Calculations on L12 FePt₃ (space group Pm3̄m) with r2SCAN meta-GGA (remark: not the ground state) yield a magnetic moment per formula unit of 4.78 μB.